Sc4TiAsTe2 (space group P2/m) was studied in DFT (PBEsol) (remark: not the ground state), where its volume of the unit cell equals 182.4 Å³ and its number of formula units Z equals 1.

AlInN2 (space group P3m1) was studied in DFT (r2SCAN), where its cell volume equals 51.74 Å³ and its number of formula units Z equals 1.

Within MACE-MPA-0+D3(BJ) (machine-learned potential), Mo4SSe7 (space group Cm) is found to have a unit cell volume (24 atoms) of 477.8 Å³.

Within HSE06+D3(BJ), AgGaP2Se4S2 (space group C2) is found to have a unit cell volume of 430.0 Å³ and a number of formula units Z of 2.

Within DFT (r2SCAN), Y3Sc3CuTe2 (space group P-62m) is found to have a unit cell volume (9 atoms) of 221.1 Å³.

Within DFT (r2SCAN), calcium iron arsenide (CaFe2As2) (space group I4/mmm) is found to have a volume of the conventional unit cell (10 atoms) of 185.8 Å³.

Ta3NbSeS11 (space group Pm) was studied in rev-vdW-DF2, where its unit cell volume equals 301.7 Å³ and its number of formula units Z equals 1.

TiW2 (space group Fmmm) was studied in DFT (r2SCAN), where its unit cell volume equals 191.9 Å³ and its number of atoms in the cell equals 12.

Within DFT-LDA, Be2Ge2PAs3 (space group C2) is found to have a cell volume V of 297.2 Å³ and a number of formula units Z of 2.

Within DFT (r2SCAN), Sr5(BO3)3F (space group Pnma) is found to have a unit-cell volume of 998.6 Å³ and a number of atoms in the cell of 72.

AlGeP (space group P3m1) was studied in PET-OMat-S (machine-learned potential), where its conventional cell volume equals 131.1 Å³ and its number of atoms in the cell equals 6.

Within r2SCAN+U, brown phase BaNd2CuO5 is found to have a volume of the conventional unit cell (Z = 2) of 263.3 Å³.

Within DFT (r2SCAN), BaMg2Cu2 (space group I4/mmm) is found to have a unit cell volume (10 atoms) of 235.9 Å³.

Within DFT (r2SCAN), Zr2WGe2 (space group P4/mbm) is found to have a conventional cell volume (Z = 2) of 177.7 Å³.

Within DFT (PBEsol), Sc5AlN6 (space group P-6m2) is found to have a volume of the conventional unit cell of 152.3 Å³ and a number of atoms in the cell of 12.

HfRh4Zn2Al (space group P4/mmm) was studied in TM, where its unit cell volume (8 atoms) equals 112.3 Å³.

Within DFT (PBEsol), hexagonal CoNiP (space group P-62m) is found to have a volume of the conventional unit cell (Z = 3) of 93.85 Å³.

TiPd2Au4 (space group C2/m) was studied in BEEF-vdW, where its unit cell volume (14 atoms) equals 240.9 Å³.

DyPtP (space group P-6m2) was studied in DFT (r2SCAN), where its unit cell volume equals 56.64 Å³ and its number of atoms in the cell equals 3.

Within DFT (PBEsol), Ga7PAs4Sb2 (space group R3m) is found to have a unit-cell volume (hexagonal axes) of 1005 Å³ and a number of atoms in the cell of 42.

L12 ScPt3 (space group Pm-3m) was studied in DFT (r2SCAN), where its volume of the unit cell equals 62.96 Å³, its number of atoms in the cell equals 4 and its volume per atom equals 15.74 Å³.

Ti2Ni3 (space group C2/m) was studied in MACE-MPA-0 (machine-learned potential), where its unit cell volume equals 128.5 Å³ and its number of formula units Z equals 2.

Within r2SCAN+D3(BJ)-ATM, Ge2SnS2Se4 (space group P3m1) is found to have a conventional cell volume of 208.4 Å³ and a number of formula units Z of 1.

AlB2-type hafnium diboride was studied in PET-OMAD-S (machine-learned potential), where its unit-cell volume (Z = 1) equals 29.26 Å³ and its volume per atom equals 9.754 Å³.